DFT results

Calculations on cerium europium silver silicide (CeEuAgSi3) in Fmmm, #69 with r2SCAN yield an E above hull of 0.0 meV per atom, a cohesive energy Ec of 4.48 eV atom⁻¹, a DOS at EF of 0.60 per eV per atom, a bare electronic specific heat coefficient γ of 8.58 mJ/(mol K²) and a mass per unit volume of 6.11 g cm⁻³. With r2SCAN, we obtain for ordered Sc3Se0.5S1.5 in P21/m, #11 an E above hull of 65 meV per atom, a cohesive energy Ec of 5.15 eV atom⁻¹, a DOS at EF of 0.47 per eV per atom, a bare electronic specific heat coefficient γ of 5.50 mJ/(mol K²) and a mass per unit volume of 3.76 g cm⁻³. Calculations on lanthanum copper nitride (La4CuN) in Pmmn, #59 with r2SCAN yield an E above hull of 83 meV per atom, a cohesive energy Ec of 4.57 eV atom⁻¹, a DOS at EF of 0.88 per eV per atom, a bare electronic specific heat coefficient γ of 12.42 mJ/(mol K²) and a mass per unit volume of 5.90 g cm⁻³. With r2SCAN, we obtain for BaPd2Au intermetallic in R-3m, #166 an E above hull of 0.0 meV per atom, a cohesive energy Ec of 4.04 eV atom⁻¹, a DOS at EF of 0.28 per eV per atom, a bare electronic specific heat coefficient γ of 2.60 mJ/(mol K²), a mass per unit volume of 10.67 g cm⁻³ and a formation enthalpy with spin-orbit coupling of -0.623 eV atom⁻¹.